{"compound": "Al6ScZr5", "space_group": "No. 71", "method": "r2SCAN", "cell volume [Å³]": 461.0, "number of formula units Z": 2, "volume per atom [Å³]": 19.21}
{"compound": "Br12PtSc7", "space_group": "No. 148", "method": "r²SCAN+rVV10", "cell volume (hexagonal axes, Z = 3) [Å³]": 1593}
{"compound": "Y2Se2Te", "space_group": "Immm", "method": "PBEsol", "cell volume [Å³]": 308.6, "number of atoms in the cell": 10, "volume per atom [Å³]": 30.86}
{"compound": "Ag4SiO4", "space_group": "P42/n", "method": "r2SCAN", "cell volume [Å³]": 261.5, "number of formula units Z": 2}
{"compound": "TaIrAl", "space_group": "Imma", "method": "HSE06", "cell volume [Å³]": 182.3, "number of atoms in the cell": 12}
{"compound": "Hf2Si2TiZr", "space_group": "No. 42", "method": "PET-OMAD-S (machine-learned potential)", "cell volume [Å³]": 424.6, "number of formula units Z": 4}
{"compound": "PRhSe", "space_group": "No. 198", "method": "r2SCAN", "cell volume [Å³]": 197.6, "number of formula units Z": 4}
{"compound": "Al6AsP3Sb2", "space_group": "No. 5", "method": "PET-OMAD-S (machine-learned potential)", "cell volume [Å³]": 563.0, "number of formula units Z": 2}
{"compound": "AgAl", "space_group": "No. 166", "method": "PBE", "cell volume (hexagonal axes) [Å³]": 101.5, "number of atoms in the cell": 6}
{"compound": "As2In4NP", "space_group": "No. 8", "method": "PET-MAD-S 1.6 (machine-learned potential)", "cell volume [Å³]": 385.1, "number of atoms in the cell": 16, "volume per atom [Å³]": 24.07}
{"compound": "GaAl2N3", "space_group": "Cmc21", "method": "PBEsol", "cell volume (Z = 4) [Å³]": 258.4}
{"compound": "PdPtTe4", "space_group": "No. 12", "method": "PBE", "cell volume [Å³]": 306.0, "number of formula units Z": 2}
{"compound": "TaMoRu2Ni2Si6", "space_group": "Cm", "method": "PBEsol", "cell volume (24 atoms) [Å³]": 353.6, "volume per atom [Å³]": 14.73}
{"compound": "beta-cristobalite O2Si", "space_group": "No. 227", "method": "PBEsol", "cell volume (24 atoms) [Å³]": 411.1, "volume per atom [Å³]": 17.13}
{"compound": "CaSe3Sn2", "space_group": "No. 71", "method": "SOGGA", "cell volume (12 atoms) [Å³]": 311.7}
{"compound": "AgAsBa2", "space_group": "No. 160", "method": "r2SCAN", "cell volume (hexagonal axes, 12 atoms) [Å³]": 479.9}
{"compound": "L12 AuCu3", "method": "HISS", "cell volume (4 atoms) [Å³]": 53.51}
{"compound": "Ru3PtAl4", "space_group": "Pmmm", "method": "SevenNet-0 (machine-learned potential)", "cell volume (8 atoms) [Å³]": 109.9}
{"compound": "CdClF2Rb", "space_group": "No. 99", "method": "MS-PBEl", "cell volume (5 atoms) [Å³]": 123.5}
{"compound": "BrMoS", "space_group": "No. 216", "method": "PBE", "cell volume (48 atoms) [Å³]": 1020}
{"compound": "ZrCo2P2", "space_group": "P-3m1", "method": "HSE06", "cell volume (Z = 1) [Å³]": 68.09, "volume per atom [Å³]": 13.62}
{"compound": "SrAu5", "space_group": "F-43m", "method": "r2SCAN", "cell volume [Å³]": 492.0, "number of atoms in the cell": 24, "volume per atom [Å³]": 20.50}
{"compound": "CTiW", "space_group": "No. 156", "method": "PBEsol", "cell volume (3 atoms) [Å³]": 36.94}
{"compound": "WP2", "space_group": "Cmc21", "method": "MS-B86bl", "cell volume (Z = 4) [Å³]": 175.6}
{"compound": "AgZr", "space_group": "No. 221", "method": "PBEsol", "cell volume [Å³]": 39.01, "number of atoms in the cell": 2}
{"compound": "Fe3Ge", "space_group": "No. 221", "method": "PET-OMat-S (machine-learned potential)", "cell volume (Z = 1) [Å³]": 47.97}
{"compound": "Mo3Ta", "space_group": "No. 223", "method": "PBEsol", "cell volume [Å³]": 129.5, "number of atoms in the cell": 8}
{"compound": "CrMoNi8", "space_group": "No. 83", "method": "HSE06", "cell volume [Å³]": 108.5, "number of formula units Z": 1}
{"compound": "Mo2S3Te5Ti2", "space_group": "No. 156", "method": "optB88-vdW", "cell volume [Å³]": 292.1, "number of atoms in the cell": 12}
{"compound": "NV2Zr", "space_group": "No. 129", "method": "PET-OMat-S (machine-learned potential)", "cell volume (8 atoms) [Å³]": 105.3}
{"compound": "Mo3Cu", "space_group": "P2/m", "method": "r2SCAN", "cell volume [Å³]": 59.19, "number of atoms in the cell": 4, "volume per atom [Å³]": 14.80}
{"compound": "AlGaMgO4", "space_group": "R3m", "method": "PBEsol", "cell volume (hexagonal axes) [Å³]": 217.0, "number of atoms in the cell": 21}